Computed values

a-SnO₂-HfO₂ (29 mol% HfO₂, balance SnO₂) was studied in r2SCAN+rVV10 (remark: a learned potential made the glass), where its phonon contribution to the entropy at room temperature equals 2.38 k_B per atom and its zero-point energy (ZPE) equals 68.6 meV/atom.
Na(CH₄ON₂)Cl·H₂O (C2, no. 5) was studied in r2SCAN+rVV10, where its isochoric heat capacity C_V at T = 50 K equals 44 J/(mol K), its isochoric heat capacity C_V at T = 100 K equals 87 J/(mol K), its isochoric heat capacity C_V at T = 200 K equals 135 J/(mol K), its isochoric heat capacity C_V at T = 298 K equals 168 J/(mol K), its isochoric heat capacity C_V at T = 600 K equals 222 J/(mol K) and its isochoric heat capacity C_V at T = 1000 K equals 257 J/(mol K).
Within DFT-r2SCAN, CuSbS (Pnma, no. 62) is found to have a hull distance of 39 meV/atom, a cohesion energy of 3.33 eV/atom, a DOS at the Fermi level of 0.015 per eV per atom, a band-structure Sommerfeld coefficient γ_band of 0.09 mJ/(mol K²), a density ρ of 5.36 g/cm^3 and a ΔE_f with SOC of -0.199 eV/atom.
amorphous SrO/Lu₂O₃-doped HfO₂ (6.3 mol% SrO and 4.7 mol% Lu₂O₃) was studied in r2SCAN+rVV10 (remark: a learned potential made the glass), where its phonon contribution to the entropy at room temperature equals 2.55 k_B per atom and its zero-point energy (ZPE) equals 65.4 meV/atom.